Crystal; Symmetry; Method; Result
YNi2Ga3; P6/mmm, #191; DFT (r2SCAN); "Vzz at the Y nucleus 6.37 ×10²¹ V/m²; Y quadrupolar asymmetry parameter ηQ 0.00; Vzz at the Ni nucleus 1.56 ×10²¹ V/m²; Ni quadrupolar asymmetry parameter ηQ 0.00; magnitude of the Ni quadrupole coupling constant 6.12 MHz; highest pure quadrupole resonance frequency of nickel 3.06 MHz"
Y2Zn2Sn; Cmmm, #65; DFT (r2SCAN); "Vzz at the Sn nucleus -14.2 ×10²¹ V/m²; Sn quadrupolar asymmetry parameter ηQ 0.69"
Na7O2Br3; I4/mmm, #139; DFT (r2SCAN); "Vzz at the O nucleus 0.36 ×10²¹ V/m²; O quadrupolar asymmetry parameter ηQ 0.00; magnitude of the O quadrupole coupling constant 0.221 MHz; highest pure quadrupole resonance frequency of oxygen 0.066 MHz"
Ba2Au3Sn4Ge; P-4m2; DFT (r2SCAN); "Vzz at the Ba nucleus -3.61 ×10²¹ V/m²; Ba quadrupolar asymmetry parameter ηQ 0.54; magnitude of the Ba quadrupole coupling constant 20.6 MHz; highest pure quadrupole resonance frequency of barium 10.8 MHz; Vzz at the Ge nucleus -10.6 ×10²¹ V/m²; Ge quadrupolar asymmetry parameter ηQ 0.00"
Ca2Ag2Si; C2/c, #15; DFT (r2SCAN); "Vzz at the Ca nucleus -0.92 ×10²¹ V/m²; Ca quadrupolar asymmetry parameter ηQ 0.68; magnitude of the Ca quadrupole coupling constant 0.909 MHz; highest pure quadrupole resonance frequency of calcium 0.185 MHz; Vzz at the Ag nucleus 18.7 ×10²¹ V/m²; Ag quadrupolar asymmetry parameter ηQ 0.15"
MgZn6Al2; Immm; DFT (r2SCAN); "Vzz at the Mg nucleus 0.29 ×10²¹ V/m²; Mg quadrupolar asymmetry parameter ηQ 0.92; magnitude of the Mg quadrupole coupling constant 1.41 MHz; highest pure quadrupole resonance frequency of magnesium 0.378 MHz; Vzz at the Al nucleus 0.97 ×10²¹ V/m²; Al quadrupolar asymmetry parameter ηQ 0.68"
Y2AlB2; Cmmm, #65; DFT (r2SCAN); "Vzz at the Y nucleus 1.54 ×10²¹ V/m²; Y quadrupolar asymmetry parameter ηQ 0.96; Vzz at the Al nucleus 1.03 ×10²¹ V/m²; Al quadrupolar asymmetry parameter ηQ 0.86; magnitude of the Al quadrupole coupling constant 3.66 MHz; highest pure quadrupole resonance frequency of aluminum 0.990 MHz"
AuIn; Cmcm; DFT (r2SCAN); "Vzz at the In nucleus 3.31 ×10²¹ V/m²; In quadrupolar asymmetry parameter ηQ 0.32; magnitude of the In quadrupole coupling constant 61.8 MHz; highest pure quadrupole resonance frequency of indium 10.2 MHz"